CoIr intermetallic in C2/m, No. 12 by r2SCAN => elastic modulus c46 4.9 GPa
indium chromium tungsten oxide InCrWO6 in P-31c, No. 163 by r2SCAN+U => elastic modulus c11 339 GPa, elastic modulus c12 141 GPa, elastic modulus c13 127 GPa, elastic modulus c33 222 GPa, elastic modulus c44 82.9 GPa, elastic modulus c15 -1.1 GPa
PtSnS4 in P2/m by r2SCAN+rVV10 => elastic modulus c11 170 GPa, elastic modulus c12 41.4 GPa, elastic modulus c13 17.8 GPa, elastic modulus c22 174 GPa, elastic modulus c23 19.0 GPa, elastic modulus c33 27.9 GPa
ScMg3Co8 in P3m1 by r2SCAN => elastic modulus c11 209 GPa, elastic modulus c12 107 GPa, elastic modulus c13 76.5 GPa, elastic modulus c33 226 GPa, elastic modulus c44 38.7 GPa, elastic modulus c14 -6.8 GPa
hafnium niobium nitride Hf4NbN5 in I4/m, No. 87 by r2SCAN => elastic modulus c11 570 GPa, elastic modulus c12 170 GPa, elastic modulus c13 119 GPa, elastic modulus c33 624 GPa, elastic modulus c44 128 GPa, elastic modulus c66 149 GPa
SrScSi4N7 in P6_3mc, No. 186 by r2SCAN => elastic modulus c11 377 GPa, elastic modulus c12 115 GPa, elastic modulus c13 94.9 GPa, elastic modulus c33 408 GPa, elastic modulus c44 123 GPa
Mn4FeCo3 intermetallic in Immm, No. 71 by r2SCAN => elastic modulus c44 64.9 GPa, elastic modulus c55 134 GPa, elastic modulus c66 127 GPa
Sc3IrGa3Sn2 in P-62m by r2SCAN => elastic modulus c11 144 GPa, elastic modulus c12 58.7 GPa, elastic modulus c13 58.1 GPa, elastic modulus c33 183 GPa, elastic modulus c44 68.0 GPa
lanthanum palladium germanide La3Pd4Ge4 in Immm, No. 71 by r2SCAN => elastic modulus c11 117 GPa, elastic modulus c12 68.6 GPa, elastic modulus c13 82.4 GPa, elastic modulus c22 161 GPa, elastic modulus c23 91.8 GPa, elastic modulus c33 166 GPa
Sn(PF6)F in P1, No. 1 by r2SCAN+rVV10 => elastic modulus c45 3.1 GPa, elastic modulus c46 3.0 GPa, elastic modulus c56 1.1 GPa
CaIn intermetallic in Pm-3m, No. 221 by r2SCAN => elastic modulus c11 47.4 GPa, elastic modulus c12 33.3 GPa, elastic modulus c44 40.2 GPa
B2 CoBe by r2SCAN => elastic modulus c11 308 GPa, elastic modulus c12 158 GPa, elastic modulus c44 162 GPa
trivanadium heptoxide in Pmmn, No. 59 by r2SCAN+U+rVV10 => elastic modulus c11 277 GPa, elastic modulus c12 64.4 GPa, elastic modulus c13 68.2 GPa, elastic modulus c22 198 GPa, elastic modulus c23 49.0 GPa, elastic modulus c33 50.4 GPa
CaCuP2O7 in P21/c by r2SCAN => elastic modulus c44 41.9 GPa, elastic modulus c55 44.8 GPa, elastic modulus c66 42.2 GPa, elastic modulus c15 -13.6 GPa, elastic modulus c25 -12.8 GPa, elastic modulus c35 -13.7 GPa
Nb4CoRu5 intermetallic in C2/m, No. 12 by r2SCAN => elastic modulus c44 103 GPa, elastic modulus c55 92.3 GPa, elastic modulus c66 97.6 GPa, elastic modulus c15 14.7 GPa, elastic modulus c25 11.1 GPa, elastic modulus c35 -29.5 GPa
Ca2Ni2Al intermetallic in Immm, No. 71 by r2SCAN => elastic modulus c11 116 GPa, elastic modulus c12 40.2 GPa, elastic modulus c13 39.7 GPa, elastic modulus c22 84.9 GPa, elastic modulus c23 29.5 GPa, elastic modulus c33 92.7 GPa
CsBa2SnS4Cl in P21/c by r2SCAN+rVV10 => elastic modulus c46 1.4 GPa
Ba7B4Se13 in C2/c, No. 15 by r2SCAN+rVV10 => elastic modulus c44 15.5 GPa, elastic modulus c55 20.8 GPa, elastic modulus c66 14.6 GPa, elastic modulus c15 -1.1 GPa, elastic modulus c25 -1.1 GPa, elastic modulus c35 -0.1 GPa
Ba2GeP2 in P21/c by r2SCAN+rVV10 => elastic modulus c44 21.9 GPa, elastic modulus c55 23.2 GPa, elastic modulus c66 31.2 GPa, elastic modulus c15 6.7 GPa, elastic modulus c25 -8.8 GPa, elastic modulus c35 8.7 GPa
CaLa2Co intermetallic in R-3m, No. 166 by r2SCAN => elastic modulus c11 43.7 GPa, elastic modulus c12 20.8 GPa, elastic modulus c13 11.5 GPa, elastic modulus c33 34.9 GPa, elastic modulus c44 5.2 GPa, elastic modulus c14 2.8 GPa
yttrium scandium sulfide Y4ScS7 in Cm, No. 8 by r2SCAN => elastic modulus c11 134 GPa, elastic modulus c12 53.9 GPa, elastic modulus c13 60.7 GPa, elastic modulus c22 165 GPa, elastic modulus c23 46.8 GPa, elastic modulus c33 135 GPa
Ag7Zn2Ga2 intermetallic in Imm2, No. 44 by r2SCAN => elastic modulus c44 42.3 GPa, elastic modulus c55 12.5 GPa, elastic modulus c66 27.5 GPa
Ba3Bi2MnO9 in P-3m1 by r2SCAN+U => elastic modulus c11 228 GPa, elastic modulus c12 80.4 GPa, elastic modulus c13 78.6 GPa, elastic modulus c33 229 GPa, elastic modulus c44 73.1 GPa, elastic modulus c14 0.0 GPa
Ti3Au4 intermetallic in I4/mmm, No. 139 by r2SCAN => elastic modulus c11 195 GPa, elastic modulus c12 153 GPa, elastic modulus c13 127 GPa, elastic modulus c33 240 GPa, elastic modulus c44 81.8 GPa, elastic modulus c66 117 GPa
platinum indium arsenide Pt6InAs in P4/mmm, No. 123 by r2SCAN => elastic modulus c11 244 GPa, elastic modulus c12 207 GPa, elastic modulus c13 199 GPa, elastic modulus c33 261 GPa, elastic modulus c44 59.7 GPa, elastic modulus c66 36.3 GPa
δ-zinc dicyanoaurate by r2SCAN => elastic modulus c11 17.5 GPa, elastic modulus c12 9.9 GPa, elastic modulus c13 31.6 GPa, elastic modulus c22 21.4 GPa, elastic modulus c23 44.0 GPa, elastic modulus c33 122 GPa
barium gallium tin selenide Ba4Ga4SnSe12 in P-42_1c, No. 114 by r2SCAN+rVV10 => elastic modulus c11 53.0 GPa, elastic modulus c12 33.9 GPa, elastic modulus c13 20.4 GPa, elastic modulus c33 72.5 GPa, elastic modulus c44 16.8 GPa, elastic modulus c66 22.8 GPa
BaSr2CaNi intermetallic in P4/mmm, No. 123 by r2SCAN => elastic modulus c11 31.6 GPa, elastic modulus c12 10.6 GPa, elastic modulus c13 13.8 GPa, elastic modulus c33 28.9 GPa, elastic modulus c44 12.6 GPa, elastic modulus c66 10.9 GPa
lanthanum aluminum sulfide La3AlS6 in Cmc2_1, No. 36 by r2SCAN+rVV10 => elastic modulus c11 106 GPa, elastic modulus c12 42.3 GPa, elastic modulus c13 46.5 GPa, elastic modulus c22 97.2 GPa, elastic modulus c23 40.5 GPa, elastic modulus c33 118 GPa
Sr4LaFe4CrO15 in Cm, No. 8 by r2SCAN+U => elastic modulus c11 240 GPa, elastic modulus c12 103 GPa, elastic modulus c13 95.0 GPa, elastic modulus c22 307 GPa, elastic modulus c23 84.9 GPa, elastic modulus c33 294 GPa
MnPd4 in I4/m by r2SCAN => elastic modulus c16 -29.8 GPa
MgPd7Te2 in I4/mmm by r2SCAN => elastic modulus c11 151 GPa, elastic modulus c12 110 GPa, elastic modulus c13 116 GPa, elastic modulus c33 164 GPa, elastic modulus c44 58.2 GPa, elastic modulus c66 48.9 GPa